| crystal | space group | theory | result |
|---|---|---|---|
| MnAg2Zn4 | Cmmm | DFT-r2SCAN | ε′(633 nm) -10; absorptive part ε2 of the complex permittivity for 633 nm light 22 |
| Sr2Pd4GeP3 | P-4m2 | DFT-r2SCAN | per-atom electron population of the occupied P(3p) states 3.9; P 3p-band center vs. EF (occupied states) -3.70 eV |
| RbSrBr3 | R-3 | r2SCAN+rVV10 | asymmetry parameter η of the Br EFG tensor 0.72; abs(CQ) for Br 23.9 MHz; position of the highest-frequency peak in the bromine NQR spectrum 12.9 MHz |
| Ca2Au4ZnSn3 | P-4m2 | DFT-r2SCAN | plasma energy ħω_p 5.06 eV; Fermi velocity vF (rms) 7.69 ×10⁵ m/s; bulk resistivity × electron mean free path 15.6 ×10⁻¹⁶ Ω m²; ωp,min 4.81 eV; ωp,max 5.18 eV; electrical resistivity times electron mean free path (ρ·λ) for transport along the best axis 14.1 ×10⁻¹⁶ Ω m² |